{"compound": "YAg2SbSe4", "space_group": "P2/m", "method": "r2SCAN + SOC", "valence spin splitting [meV]": 0.00, "valence spin splitting coefficient α [eV Å]": 0.00, "conduction spin splitting [meV]": 0.00, "conduction spin splitting coefficient α [eV Å]": 0.00}
{"compound": "Sr2GeS4", "space_group": "P21/m, no. 11", "method": "r2SCAN + SOC", "valence spin splitting [meV]": 0.00, "valence spin splitting coefficient α [eV Å]": 0.00, "conduction spin splitting [meV]": 0.00, "conduction spin splitting coefficient α [eV Å]": 0.00}
{"compound": "RbBaPaS4", "space_group": "I4mm, no. 107", "method": "r2SCAN + SOC", "valence spin splitting [meV]": 0.00, "valence spin splitting coefficient α [eV Å]": 0.05, "conduction spin splitting [meV]": 0.00}
{"compound": "C22H29BO4", "space_group": "P1, no. 1", "method": "r2SCAN + SOC", "valence spin splitting [meV]": 0.00, "conduction spin splitting [meV]": 0.00}